Simulation summary

Compound; Space group; Theory; Remark; Result
Tc4H3; Fd-3m; r²SCAN; -; magnetic moment 0.00 μB per formula unit
MnZn12; Im-3; PBEsol; another spin order may be lower; magnetic moment per formula unit 2.11 μB
AgCr2OF5; P4/mbm; r²SCAN+U; -; total magnetic moment per formula unit 0.00 μB
K3GdF6; P2_1/c; r²SCAN; the magnetic order is undecided; net moment per formula unit 7.0 μB